| compound | space group | method | largest principal hole effective mass [m_e] | hole DOS mass mdh [m_e] | effective density of states for holes at T = 300 K [per cm³] |
|---|---|---|---|---|---|
| Cu₂HgSnTe₂S₂ | #5 | HSE06 with spin–orbit coupling | 0.95 | 0.58 | 1.1e+19 |
| InSb2Se | C2/m | HSE06 with spin–orbit coupling | 1.4 | 0.76 | 1.7e+19 |
| Ru₂O₅ | #15 | HSE06 | 5.1 | 5.4 | 3.2e+20 |